Simulation summary

1. Fe$_{2}$PdSb$_{6}$ (Pnnm): r2SCAN+rVV10 unit cell volume (Z = 2) 381.2 Å³, volume per atom 21.18 Å³
2. L21 Cu$_{2}$NiSn: DFT (PBE) unit cell volume (Z = 4) 224.9 Å³
3. TaPd$_{5}$ (Cmmm): DFT (PBEsol) unit cell volume (Z = 2) 178.3 Å³
4. SrAl$_{3}$Si (I4mm): hybrid DFT (HSE06) unit cell volume 212.7 Å³, number of atoms in the cell 10
5. Ir$_{5}$CuAl$_{4}$ (P4/mmm): PET-OMat-S (machine-learned potential) unit cell volume (10 atoms) 136.2 Å³
6. Li2NbSbO6 (P-1): DFT (r2SCAN) unit cell volume (20 atoms) 231.6 Å³
7. Au$_{12}$Se$_{2}$S$_{5}$ (P2): r2SCAN+D4 unit cell volume 477.5 Å³, number of atoms in the cell 19
8. TaTi$_{4}$Nb$_{4}$ (Fmm2): hybrid DFT (HSE06) unit cell volume (Z = 4) 631.4 Å³
9. PbCdSe$_{2}$ (P-6m2): rev-vdW-DF2 unit cell volume (Z = 2) 278.7 Å³
10. Sc2PtAl (P4/mmm): DFT (r2SCAN) unit cell volume 73.64 Å³, number of atoms in the cell 4, volume per atom 18.41 Å³
11. RbFeP3O9 (R3): PBE+U unit cell volume (hexagonal axes, Z = 3) 699.7 Å³
12. BiTiO$_{3}$ (R-3c): DFT (r2SCAN) unit cell volume (hexagonal axes, Z = 6) 362.9 Å³
13. YRh$_{2}$Si$_{2}$ (I4/mmm): DFT (r2SCAN) unit cell volume (10 atoms) 162.5 Å³
14. antiperovskite Ca$_{3}$SnO: LAK unit cell volume 114.8 Å³, number of formula units Z 1, volume per atom 22.95 Å³
15. elemental tantalum (Im-3m): MS-B86bl unit cell volume (2 atoms) 35.50 Å³
16. rock-salt SnSb (Fm-3m): PET-OMAD-S (machine-learned potential) unit cell volume (8 atoms) 225.0 Å³
17. Zn2Si2C3 (R3m): PET-OMat-S (machine-learned potential) unit cell volume (hexagonal axes) 238.7 Å³, number of atoms in the cell 21
18. Mg5CdTe2SSe3 (Pmm2): PET-OMat-S (machine-learned potential) unit cell volume 273.9 Å³, number of atoms in the cell 12
19. LaNi$_{2}$SiN (Cmcm): MACE-MPA-0 (machine-learned potential) unit cell volume (Z = 4) 280.4 Å³, volume per atom 14.02 Å³
20. PtCu$_{6}$ (R-3): DFT (r2SCAN) unit cell volume (hexagonal axes) 253.9 Å³, number of atoms in the cell 21
21. Ti$_{4}$Ni$_{3}$PtGe$_{4}$ (P-43m): PET-OMAD-S (machine-learned potential) unit cell volume 183.7 Å³, number of atoms in the cell 12, volume per atom 15.31 Å³
22. MgMnRhPt (F-43m): DFT (r2SCAN) unit cell volume (16 atoms) 235.0 Å³
23. RhTeBr (P3m1): vdW-DF2 unit cell volume 84.83 Å³, number of atoms in the cell 3
24. BaMgC$_{2}$O$_{6}$ (R-3m): DFT (PBEsol) unit cell volume (hexagonal axes, 30 atoms) 360.1 Å³